Pt3Pd5 (#166)
functional: LAK
density of states within about 0.2 eV of the Fermi level: 2.007 states/eV per atom

Rh2P(111) grown on CaMg2N2(0001)
functional: r2SCAN+rVV10
remark: this method failed a lab check: work of separation
work of separation: 1.47 J/m²

C16H14O2 (#4)
functional: DFT-HSE06
theoretical least direct gap: 3.88 eV
theoretical band gap with spin-orbit coupling: 3.88 eV

K3Gd(BH4)6 (#14)
functional: r2SCAN and HSE06
static dielectric constant: 7

SrHfVO5 (#15), (100)-oriented surface, O termination above O and SrHfVO
functional: r2SCAN+U
theoretical gap at face: 0.63 eV

Ag2CdZn3Ga2S8 (#1)
functional: r2SCAN + SOC
r2SCAN gap with the coupling: 1.99 eV

CdN4H8Cl2 (#12)
functional: HSE06+BSE
binding energy of the lowest direct exciton: 0.889 eV
energy of the lowest bright exciton: 5.233 eV
onset of strong absorption (10 per μm): 5.137 eV
reflectance at 589 nm: 8.261 %
refractive index at 589 nm: 1.807

titanium(IV) sulfide (#166)
functional: rev-vdW-DF2
density: 3.00 g/cm³
energy above competing phases: 28 meV/atom
states at Fermi level: 0.10 per eV per atom
measured: TiS2 (hexagonal, P-3m1): density = 3.22 g/cm³

LaPt2GeSi (#129)
functional: DFT-r2SCAN
reflectance (450 nm): 47 %
reflectance (550 nm): 42 %
reflectance (633 nm): 53 %
reflectance (650 nm): 54 %

NbGa3(101) grown on SiO2(100) [I-42d]
functional: r2SCAN+rVV10
shortest distance across: 1.97 Å

VSb(PO4)2 (#11)
functional: DFT-HSE06
sizes of the largest moments within atomic spheres (V): 1.55 μB

hexagonal La2O3 (P-3m1), N on O's site next to Sr on La's site
functional: PBE0
remark: N_O–Sr_La(+6) may not be converged; the host may rearrange around N_O–Sr_La(+4); N_O–Sr_La(+4) may not be converged
transition level above valence band (+6/+4): 0.86 eV

α-AgGaO2 (R-3m), at 300 K
functional: DFT-r2SCAN
frequency below which heat is carried (50%): 94 cm-1
frequency below which heat is carried (90%): 225 cm-1

TaCo5Ga4 (P4/mmm)
functional: DFT-r2SCAN
bulk modulus: 175 GPa

grumiplucite (Bi2HgS4) (#12), holes
functional: r2SCAN + SOC
remark: The undoped crystal's own electrons and holes change the coefficient by 10 μV/K or more up to 10¹⁸ per cm³ at 900 K, and the second set's often at heavier doping and lower temperature too. Those values hang on the gap, and on giving electrons and holes the same relaxation time. r2SCAN usually makes a gap too narrow. HSE06 gives these bands a gap of 1.35 eV
Seebeck coefficient at 300 K (doping 1e+18 per cm³): 455 μV/K
Seebeck coefficient at 300 K (doping 1e+19 per cm³): 265 μV/K
Seebeck coefficient at 300 K (doping 1e+20 per cm³): 125 μV/K
Seebeck coefficient at 300 K (doping 1e+21 per cm³): 83 μV/K

Tl2InTaCl8 (#10)
functional: r2SCAN+rVV10
electron mass (along b): 0.37 m_e
electron mass (at 17° from [10−1]): 2.3 m_e
electron mass (along [101]): 8.0 m_e

Zr2Fe15Al2 (#166)
functional: DFT-r2SCAN
formation energy: -0.1 eV per atom

CaSbS3 (#62)
functional: DFT-r2SCAN
colour CIELAB (L*): 63
colour CIELAB (a*): 7
colour CIELAB (b*): 1
colour CIELAB (C*): 7

Cr3TeI7 (#156)
functional: r2SCAN+rVV10
formation energy: -0.6 eV per atom

ZnCo3(P2O7)2 (P21/c)
functional: r2SCAN+U
mean Bader charge (Zn): 1.48 e
mean Bader charge (Co): 1.49 e
mean Bader charge (P): 3.88 e
mean Bader charge (O): -1.53 e

La6GaSi2 (Immm)
functional: DFT-r2SCAN
elastic constant (C44): 27.5 GPa
elastic constant (C55): 22.8 GPa
elastic constant (C66): 18.8 GPa

Ti2RhPtAl2 (#187)
functional: DFT-r2SCAN
states at the Fermi level: 0.59 per eV per atom

SrAu4Zn6 (#187)
functional: DFT-PBEsol
density of states within about 0.4 eV of the Fermi level: 0.365 states/eV per atom

MgIn4SnSe8 (#160), at a temperature of 300 K
functional: r2SCAN+rVV10
remark: metallic, and in good metals electrons carry most of the heat; the lattice part leaves out scattering by electrons, so may be too high
lattice thermal conductivity: 1.3 W/(m K)
isotopically pure lattice thermal conductivity: 1.3 W/(m K)
lattice thermal conductivity in 100 nm grains: 0.90 W/(m K)
lattice thermal diffusivity: 0.90 mm²/s
isochoric heat capacity: 1.48 MJ/(m³ K)
heat capacity weighted anharmonic linewidth percent of frequency: 4.4